First-principles data

Within PET-OMAD-S (machine-learned potential), antifluorite dimagnesium germanide (remark: without LO-TO splitting) is found to have a highest-frequency Γ mode without LO–TO splitting of 249 cm-1.
Within r2SCAN+rVV10, monoclinic LiAgAs₂Te₄ in P2₁/m, no. 11 is found to have a magnetic moment of 0.00 Bohr magnetons per atom.
Within r²SCAN, DyAgAs2 in P4/nmm is found to have a volume of 20.3 Å³ per atom.
Within PW91, a N-on-O substitution (site 2 of 2) in hexagonal silicon(IV) oxide in P6₃22, no. 182 (1 out of 24) (remark: doubtful: it includes the strain energy of another functional's geometry) is found to have an energy of substitution of 5.46 eV.